Calculated properties

r2SCAN+rVV10 predicts that KHgCl$_{3}$ [C2/m] has an energy spacing of the two uppermost valence bands of 0.10 eV.

DFT (r2SCAN) predicts that HgTi(AsO$_{4}$)$_{2}$ [C2/m] has an energy spacing of the two uppermost valence bands of 0.35 eV.

r2SCAN+rVV10 gives RbAg$_{3}$Br$_{4}$ [I$\bar{4}$2m] an energy spacing of the two uppermost valence bands of 0.68 eV.

DFT (r2SCAN) predicts that LaF3 [Pnma] has an energy spacing of the two uppermost valence bands of 0.00 eV.

r2SCAN+rVV10 gives CuGaTeSe [I2$_{1}$2$_{1}$2$_{1}$] an energy spacing of the two uppermost valence bands of 0.00 eV.

DFT (r2SCAN) gives Ba$_{3}$Al$_{2}$ZrO$_{8}$ [P$\bar{3}$m1] an energy spacing of the two uppermost valence bands of 0.00 eV.

DFT (r2SCAN) predicts that Mg$_{2}$CoH$_{5}$ [I4mm] has an energy spacing of the two uppermost valence bands of 2.36 eV.

DFT (r2SCAN) gives RbSr(BH4)3 [Pna21] an energy spacing of the two uppermost valence bands of 0.00 eV.

r2SCAN+rVV10 predicts that Ba$_{8}$Sb$_{5}$I [I$\bar{4}$] has an energy spacing of the two uppermost valence bands of 0.00 eV.

r2SCAN+rVV10 gives RbSbS$_{2}$ [P$\bar{1}$] an energy spacing of the two uppermost valence bands of 0.02 eV.

DFT (r2SCAN) gives YTa3N6 [P21/m] an energy spacing of the two uppermost valence bands of 0.01 eV.

DFT (r2SCAN) gives Cs$_{3}$K$_{2}$TlF$_{6}$ [C2/m] an energy spacing of the two uppermost valence bands of 1.26 eV.

r2SCAN+rVV10 predicts that C$_{7}$H$_{5}$N$_{3}$O$_{6}$ [P$\bar{1}$] has an energy spacing of the two uppermost valence bands of 0.00 eV.

DFT (r2SCAN) predicts that BiAlO$_{3}$ [P2$_{1}$/c] has an energy spacing of the two uppermost valence bands of 0.00 eV.

r2SCAN+rVV10 gives Cd(NH$_{3}$)$_{2}$I$_{2}$ [C2/m] an energy spacing of the two uppermost valence bands of 0.00 eV.

r2SCAN+rVV10 predicts that Na$_{2}$Si$_{2}$Se$_{5}$ [Cmcm] has an energy spacing of the two uppermost valence bands of 0.00 eV.

DFT (r2SCAN) predicts that CaC$_{2}$O$_{4}$ [C2/m] has an energy spacing of the two uppermost valence bands of 0.36 eV.

DFT (r2SCAN) predicts that MgAs2O6 [P63/mcm] has an energy spacing of the two uppermost valence bands of 0.06 eV.

DFT (r2SCAN) predicts that LaAuO [R$\bar{3}$m] has an energy spacing of the two uppermost valence bands of 1.96 eV.

DFT (r2SCAN) predicts that Ag$_{3}$PSe$_{4}$ [Pmn2$_{1}$] has an energy spacing of the two uppermost valence bands of 0.00 eV.

DFT (r2SCAN) gives AgInO(SO$_{4}$) [C2/c] an energy spacing of the two uppermost valence bands of 0.00 eV.

r2SCAN+rVV10 gives Sr$_{4}$OBr$_{6}$ [P6$_{3}$mc] an energy spacing of the two uppermost valence bands of 0.00 eV.

r2SCAN+rVV10 gives Rb$_{3}$Au$_{3}$As$_{2}$ [R$\bar{3}$m] an energy spacing of the two uppermost valence bands of 0.15 eV.

DFT (r2SCAN) gives Ba$_{3}$B$_{2}$N$_{4}$ [Immm] an energy spacing of the two uppermost valence bands of 0.59 eV.

r2SCAN+rVV10 gives KNaPo [Pnma] an energy spacing of the two uppermost valence bands of 0.02 eV.

DFT (r2SCAN) predicts that SrHgZnF$_{6}$ [P$\bar{3}$1c] has an energy spacing of the two uppermost valence bands of 0.00 eV.

DFT (r2SCAN) predicts that Y$_{3}$Ga$_{5}$SiO$_{14}$ [P3] has an energy spacing of the two uppermost valence bands of 0.00 eV.

DFT (r2SCAN) gives K2PtO2 [Cmc21] an energy spacing of the two uppermost valence bands of 0.00 eV.

r2SCAN+rVV10 predicts that K$_{2}$CuP [Cmcm] has an energy spacing of the two uppermost valence bands of 0.22 eV.

DFT (r2SCAN) gives CaLa$_{2}$GeO$_{6}$ [R$\bar{3}$] an energy spacing of the two uppermost valence bands of 0.34 eV.

DFT (r2SCAN) gives LiPdPSe$_{4}$ [I4/mcm] an energy spacing of the two uppermost valence bands of 0.58 eV.

DFT (r2SCAN) gives In$_{3}$(PO$_{4}$)$_{2}$ [I$\bar{4}$3d] an energy spacing of the two uppermost valence bands of 0.00 eV.